We ran TM on Co2Al3 (I4/mmm) (at 4.5 GPa) and found that its net magnetic moment is 0.21 μB/atom.
When Rb3RuO5 (P3121) is calculated with r2SCAN, the distance to the next valence band of its spin is 0.00 eV and the distance to the valence top of the other spin is 0.05 eV.
When Ba3Au3In8 (Immm) is calculated with r2SCAN, the colour CIELAB (L*) is 83, the colour CIELAB (a*) is -2, the colour CIELAB (b*) is 0.00 and the colour CIELAB (C*) is 2.
When SrNb2V2O11 (Cm) is calculated with r2SCAN (remark: has imaginary modes), the most imaginary phonon frequency is -41 cm-1, the highest phonon frequency is 1015 cm-1 and the highest longitudinal phonon frequency at gamma is 1013 cm-1.
We ran r2SCAN on Bi4NiS7 (C2/m) and found that its mean electron effective mass is 1.80 m_e.
We ran r2SCAN on Sr2YInS5 (Cmc21) and found that its powder d is 5.24 pm/V, its largest d with pump and harmonic polarised alike is 8.97 pm/V and its Miller ratio is 0.058 pm/V.
We ran r2SCAN on SrMg4In (Pmma) and found that its field gradient Vzz (Sr) is 3.31 ×10²¹ V/m², its field gradient's asymmetry (Sr) is 0.34, its quadrupole coupling size (Sr) is 24.4 MHz, its highest NQR line (Sr) is 4.03 MHz, its field gradient Vzz (In) is -6.60 ×10²¹ V/m² and its field gradient's asymmetry (In) is 0.13.
When Cd3Zr on amorphous SiO2 is calculated with r2SCAN with HSE06 band edges (remark: a learned potential made the glass; doubtful), the hole barrier is 5.619 eV.